Calculated properties

formula & symmetry & case & method & result \\
\hline
titanite-type CaGe₂O₅ & C2/c, #15 & [010] axis strained uniaxially by -1% & LDA & energy relative to the unstrained structure 0.939 meV atom⁻¹; uniaxial stress (tension positive) -2.721 GPa \\
La3Co2C3 & P1 & - & r2SCAN & volumetric mass density 6.40 g cm⁻³; formation energy with respect to competing phases 263 meV atom⁻¹; cohesive energy 5.50 eV atom⁻¹; electronic DOS g(EF) 0.46 per eV per atom \\